DFT results

## Hg3Ni3PdO8 (C2/m)
r²SCAN+U results
Curie Weiss temperature: -54 K

## V2Te9 (No. 15)
DFT (r2SCAN) results
Curie Weiss temperature: -367 K

## La2MnRhSi4 (No. 38)
DFT (r2SCAN) results
Curie Weiss temperature: -358 K
fastest magnon speed: 35 km/s

## MoCr2MnAl2 (No. 99)
DFT (r2SCAN) results
Curie Weiss temperature: -2410 K

## Ba2YWO6 (P42/m)
r²SCAN+U results
Curie Weiss temperature: 16 K

## Sr3V2O6 (No. 2)
r²SCAN+U results
Curie Weiss temperature: -1.7 K

## AgZnPdF6 (No. 15)
DFT (r2SCAN) results
remark: Some of its fitted couplings may be false, so none of these values can be relied on
Curie Weiss temperature: 1.3 K

## Na4Pt3RhO8 (No. 12)
DFT (r2SCAN) results
Curie Weiss temperature: -16 K

## FeOTe (No. 51)
DFT (r2SCAN) results
Curie Weiss temperature: -603 K

## TiSiTe3 (No. 148)
DFT (r2SCAN) results
Curie Weiss temperature: 40 K

## PdGeRuO6 (P42nm)
DFT (r2SCAN) results
Curie Weiss temperature: -90 K

## LiFeI4 (No. 112)
r²SCAN+U+rVV10 results
Curie Weiss temperature: -62 K

## La12Co6In (Im-3)
DFT (r2SCAN) results
Curie Weiss temperature: 199 K

## alpha-KGdW2O8
DFT (r2SCAN) results
Curie Weiss temperature: -0.22 K

## Ca2LuRuO6 (No. 14)
DFT (r2SCAN) results
Curie Weiss temperature: -159 K

## Ba2LaWO6 (No. 14)
r²SCAN+U results
Curie Weiss temperature: 8.8 K

## CuMn(SeO4)2 (No. 12)
r²SCAN+U results
Curie Weiss temperature: -53 K

## AgPtAsO6 (No. 163)
DFT (r2SCAN) results
Curie Weiss temperature: -57 K
magnon bandwidth: 70 meV
slowest magnon speed: 27 km/s

## Sc3TiO6 (No. 2)
r²SCAN+U results
Curie Weiss temperature: 2.9 K

## Ca2Fe2Si2C (No. 12)
DFT (r2SCAN) results
remark: The state that began with all its spins parallel has lost its moments, and lies 14 meV per spin above this order in r2SCAN, which is far less than parallel spins do in the model. So its spins don't follow the model, and none of these values can be relied on
Curie Weiss temperature: -578 K

## BaSr2NbO5 (No. 71)
DFT (r2SCAN) results
Curie Weiss temperature: 452 K

## mu-Nb7Co6
DFT (r2SCAN) results
Curie Weiss temperature: -182 K

## MnAuBr6 (No. 12)
r²SCAN+U+rVV10 results
Curie Weiss temperature: -8.4 K

## Mg4MnSe5 (I-4)
r²SCAN+rVV10 results
Curie Weiss temperature: -2.4 K

## CsLiRuF6 (No. 149)
DFT (r2SCAN) results
Curie Weiss temperature: 0.55 K

## GdPtSbO6 (No. 149)
DFT (r2SCAN) results
Curie Weiss temperature: -0.11 K

## CsRbCoBr4 (No. 11)
r²SCAN+U+rVV10 results
Curie Weiss temperature: -8.2 K

## NiSO4 (No. 11)
r²SCAN+U+rVV10 results
Curie Weiss temperature: -9.7 K
experiment: NiSO4 (orthorhombic, Cmcm): Curie-Weiss temperature = -82 K

## Ti5Pt (Cmmm)
DFT (r2SCAN) results
remark: The state that began with all its spins parallel has lost its moments, and lies 64 meV per spin above this order in r2SCAN, which is far less than parallel spins do in the model. So its spins don't follow the model, and none of these values can be relied on
Curie Weiss temperature: -328 K

## CsNaTcCl6 (P-31c)
r²SCAN+rVV10 results
Curie Weiss temperature: -12 K

## Tl2FeSnF6 (No. 59)
r²SCAN+U results
Curie Weiss temperature: -3.9 K

## SrCoZn3 (No. 221)
DFT (r2SCAN) results
remark: The state that began with all its spins parallel has lost its moments, and lies 37 meV per spin above this order in r2SCAN, which is far less than parallel spins do in the model. So its spins don't follow the model, and none of these values can be relied on
Curie Weiss temperature: -250 K